[PBE] BaPtGe [P2_13, cubic]: conventional cell volume = 319.8 Å³, number of atoms in the cell = 12
[HSE06] Li3NbO4 [Pmn21]: unit cell volume = 179.7 Å³, number of atoms in the cell = 16, volume per atom = 11.23 Å³
[r2SCAN+rVV10] Ta4WSe10 [R3m]: unit cell volume (hexagonal axes) = 983.6 Å³, number of atoms in the cell = 45, volume per atom = 21.86 Å³
[PET-OMat-S (machine-learned potential)] Mn2Pt3Ni3 [Pmmm, orthorhombic]: unit cell volume (Z = 1) = 105.8 Å³
[LDA] cubic TiAl3: unit cell volume = 59.75 Å³, number of atoms in the cell = 4
[r2SCAN+rVV10] HgTl3Bi [R3m, rhombohedral]: volume of the conventional unit cell (hexagonal axes, Z = 3) = 435.2 Å³
[SCAN] RbKLiBi [P2_1/m, monoclinic]: cell volume V (Z = 2) = 312.7 Å³, volume per atom = 39.09 Å³
[r2SCAN+U] Li2NiMn(PO4)2 [P21/m]: unit cell volume = 288.4 Å³, number of formula units Z = 2
[PBE] wurtzite InN [P63mc]: conventional cell volume (Z = 2) = 63.95 Å³
[PBEsol] KCu4AsS4 [P2_1, monoclinic]: unit cell volume (Z = 2) = 373.4 Å³
[r2SCAN] CdBeSi2N4 [I-4, tetragonal]: unit cell volume = 161.6 Å³, number of atoms in the cell = 16
[PET-MAD-S 1.6 (machine-learned potential)] InGaAs2 [Pmn2_1, orthorhombic]: volume of the conventional unit cell = 204.7 Å³, number of formula units Z = 2
[PBEsol] NbVN2 [P3m1, trigonal]: unit-cell volume = 46.42 Å³, number of formula units Z = 1
[EAM (force field)] CoTi2Al [R3m, rhombohedral] (remark: doubtful: it relaxed to a cell whose proportions differ from the given one's by over 8%): volume of the unit cell (hexagonal axes) = 190.7 Å³, number of formula units Z = 3
[r2SCAN] Ti3MnCo4 [Im-3m, cubic]: unit cell volume = 205.6 Å³, number of formula units Z = 2
[SevenNet-0 (machine-learned potential)] YWF6 [Fm-3m, cubic]: cell volume = 636.6 Å³, number of formula units Z = 4